DFT results

[GFN1-xTB (tight binding)] Ge3Si (Cm): volume of the unit cell (24 atoms) = 569.6 Å³
[LDA] tetragonal Al2 Co1 Ru2 (I4/mmm): volume of the unit cell (Z = 2) = 127.5 Å³
[SevenNet-l3i5 (machine-learned potential)] BaTi2AlO6 (Cm): unit cell volume = 228.5 Å³, number of atoms in the cell = 20, volume per atom = 11.43 Å³
[LAK] tetragonal Al3 Pd1 Rh2 (P4/mmm): unit cell volume = 84.16 Å³, number of atoms in the cell = 6, volume per atom = 14.03 Å³
[PBEsol] cubic ordered LiCl₀.₇₅Br₀.₂₅ (Pm3̄m): volume of the unit cell = 137.5 Å³, number of atoms in the cell = 8
[optPBE-vdW] tetragonal Al1 Au1 Cu1 In1 Te4 (I4̄): cell volume = 504.2 Å³, number of atoms in the cell = 16
[PBEsol] orthorhombic Au1 Cs1 Te1 (Cmcm): unit cell volume (12 atoms) = 497.6 Å³, volume per atom = 41.46 Å³
[PBE] Pd (Fm-3m): volume of the conventional unit cell = 61.17 Å³, number of atoms in the cell = 4, volume per atom = 15.29 Å³
[r²SCAN] rhombohedral Ag1 Cu1 Nb4 W2 (R3̄m): conventional cell volume (hexagonal axes) = 402.2 Å³, number of formula units Z = 3
[r²SCAN+rVV10] orthorhombic Ir1 Li1 S2 (Pnma): unit cell volume (Z = 4) = 239.0 Å³
[rVV10] oxammite (C₂H₁₀N₂O₅): unit cell volume = 307.3 Å³, number of atoms in the cell = 38, volume per atom = 8.087 Å³
[HSE06] rhombohedral Ba1 Hg1 O2 (R3̄m): cell volume V (hexagonal axes, 12 atoms) = 286.8 Å³, volume per atom = 23.90 Å³
[r²SCAN] orthorhombic Hg3 Mg1 S2 Se2 (Cmm2): volume of the conventional unit cell = 430.8 Å³, number of formula units Z = 2, volume per atom = 26.92 Å³
[EAM (force field)] Ta5W4Al (P4/mmm): unit-cell volume (10 atoms) = 170.8 Å³
[r²SCAN] Rh3Te2 (R32): conventional cell volume (hexagonal axes) = 300.7 Å³, number of atoms in the cell = 15
[SevenNet-l3i5+D3(BJ) (machine-learned potential)] tetragonal Lu1 Nb1 O4 (I4₁/amd): unit cell volume = 337.2 Å³, number of formula units Z = 4